When Mg2SnGeO6 (space group R3) is calculated with rigid-ion Morse (force field), the unit cell volume (hexagonal axes, 30 atoms) is 319.8 Å³.
When NbV2Pt8 (space group C2/m) is calculated with DFT (r2SCAN), the conventional cell volume is 332.0 Å³ and the number of formula units Z is 2.
We ran PBE+D3(BJ) on TiPtS4 (space group P-3m1) and found that its volume of the unit cell (6 atoms) is 109.2 Å³ and its volume per atom is 18.19 Å³.
When Li4NpO5 (space group I4/m) is calculated with DFT-PBEsol, the unit cell volume (Z = 2) is 194.1 Å³ and the volume per atom is 9.704 Å³.